Computed values

r²SCAN predicts that Sr2Au9Bi (R-3m) has an interband contribution to ε_2 at 0.5 eV of 48, an interband contribution to ε_2 at 0.75 eV of 38, an interband contribution to ε_2 at 1 eV of 34, an interband contribution to ε_2 at 1.25 eV of 44, an interband contribution to ε_2 at 1.5 eV of 32 and an interband contribution to ε_2 at 2 eV of 19.
r²SCAN predicts that tetragonal Fe2 Ga1 Mo1 N1 (P4/mmm) has an interband contribution to ε_2 at 0.5 eV of 44, an interband contribution to ε_2 at 0.75 eV of 31, an interband contribution to ε_2 at 1 eV of 29, an interband contribution to ε_2 at 1.25 eV of 25, an interband contribution to ε_2 at 1.5 eV of 25 and an interband contribution to ε_2 at 2 eV of 23.
r²SCAN gives Co2InGa (P4/mmm) an interband contribution to ε_2 at 0.5 eV of 47, an interband contribution to ε_2 at 0.75 eV of 37, an interband contribution to ε_2 at 1 eV of 36, an interband contribution to ε_2 at 1.25 eV of 25, an interband contribution to ε_2 at 1.5 eV of 20 and an interband contribution to ε_2 at 2 eV of 16.
r²SCAN predicts that orthorhombic Au2 In3 Y1 (Pmc21) has an interband contribution to ε_2 at 0.5 eV of 79, an interband contribution to ε_2 at 0.75 eV of 68, an interband contribution to ε_2 at 1 eV of 71, an interband contribution to ε_2 at 1.25 eV of 55, an interband contribution to ε_2 at 1.5 eV of 39 and an interband contribution to ε_2 at 2 eV of 28.
r²SCAN predicts that orthorhombic B2 Lu1 Ru1 (Pnma) has an interband contribution to ε_2 at 0.5 eV of 49, an interband contribution to ε_2 at 0.75 eV of 22, an interband contribution to ε_2 at 1 eV of 17, an interband contribution to ε_2 at 1.25 eV of 19, an interband contribution to ε_2 at 1.5 eV of 23 and an interband contribution to ε_2 at 2 eV of 22.
r²SCAN predicts that tetragonal Mo1 N4 Ti4 (I4/m) has an interband contribution to ε_2 at 3 eV of 13 and an interband contribution to ε_2 at 5 eV of 6.4.
r²SCAN gives tetragonal Ca1 Ir1 Pd1 Si2 (I-4m2) an interband contribution to ε_2 at 0.5 eV of 47, an interband contribution to ε_2 at 0.75 eV of 44, an interband contribution to ε_2 at 1 eV of 39, an interband contribution to ε_2 at 1.25 eV of 25, an interband contribution to ε_2 at 1.5 eV of 21 and an interband contribution to ε_2 at 2 eV of 12.
r²SCAN gives orthorhombic In3 Rh2 Ti2 Zr1 (Amm2) an interband contribution to ε_2 at 3 eV of 16 and an interband contribution to ε_2 at 5 eV of 11.
r²SCAN predicts that hexagonal As1 Cu1 Eu1 (P63/mmc) has an interband contribution to ε_2 at 0.5 eV of 22, an interband contribution to ε_2 at 0.75 eV of 11, an interband contribution to ε_2 at 1 eV of 6.7, an interband contribution to ε_2 at 1.25 eV of 3.1, an interband contribution to ε_2 at 1.5 eV of 2.6 and an interband contribution to ε_2 at 2 eV of 11.
r²SCAN predicts that tetragonal In3 Y2 Zr1 (P4/mmm) has an interband contribution to ε_2 at 0.5 eV of 44, an interband contribution to ε_2 at 0.75 eV of 29, an interband contribution to ε_2 at 1 eV of 22, an interband contribution to ε_2 at 1.25 eV of 20, an interband contribution to ε_2 at 1.5 eV of 16 and an interband contribution to ε_2 at 2 eV of 19.
r2SCAN+rVV10 predicts that La8Ir3PTe4 (R-3m) has an interband contribution to ε_2 at 0.5 eV of 23, an interband contribution to ε_2 at 0.75 eV of 9.4, an interband contribution to ε_2 at 1 eV of 4.8, an interband contribution to ε_2 at 1.25 eV of 3.8, an interband contribution to ε_2 at 1.5 eV of 3.3 and an interband contribution to ε_2 at 2 eV of 5.0.
r²SCAN gives Sc3Au2Al4 (C2/m) an interband contribution to ε_2 at 0.5 eV of 78, an interband contribution to ε_2 at 0.75 eV of 49, an interband contribution to ε_2 at 1 eV of 29, an interband contribution to ε_2 at 1.25 eV of 27, an interband contribution to ε_2 at 1.5 eV of 22 and an interband contribution to ε_2 at 2 eV of 15.